First-principles data

Crystal & Space group & Case & Functional & Remark & Result \\
\hline
Rb2ScPu3O12 & C2 & - & DFT-r2SCAN & - & nearest neighbours (Pu–O) 1.88 Å; nearest neighbours (Sc–O) 2.06 Å; nearest neighbours (Rb–O) 2.99 Å \\
C7H8BrNO2S & P2_1/c, monoclinic & - & r2SCAN+rVV10 shifted to the HSE06 gap & - & refractive index at long wavelengths 1.76; electronic permittivity 3.09; refractive index at 589 nm 1.80; birefringence at long wavelengths 0.250; birefringence at 589 nm 0.279; Abbe number 27 \\
beta-calcium borohydride & P4_2/m, tetragonal & - & DFT-r2SCAN & - & mean Bader basin volume (Ca) 13.2 Å³; mean Bader basin volume (B) 3.6 Å³; mean Bader basin volume (H) 9.6 Å³ \\
FeCo2Al4 & I4/mmm, tetragonal & - & DFT-r2SCAN & - & field gradient Vzz (Al) 2.97 ×10²¹ V/m²; field gradient's asymmetry (Al) 0.38; quadrupole coupling size (Al) 10.5 MHz; highest NQR line (Al) 3.07 MHz \\
Ni3Sn4 deposited on BAs (001) & - & - & r2SCAN with HSE06 band edges & this method failed its lab check & electron barrier 1.37 eV \\
scheelite-type lutetium orthovanadate & I4_1/a, tetragonal & at 10 gigapascals & DFT-PBEsol & - & lowest optical phonon at the zone centre (negative if imaginary) 119.3 cm⁻¹ \\
TaW3 & Cm, monoclinic & - & DFT-r2SCAN & - & shear modulus 129 GPa; Young's modulus 338 GPa; Poisson ratio 0.31; density 18.6 g/cm³; hydrostatic bulk modulus 290 GPa; universal anisotropy index 0.07 \\
BaZnS2 & Pnma & (012) surface & DFT-r2SCAN & - & surface energy 0.51 J/m2 \\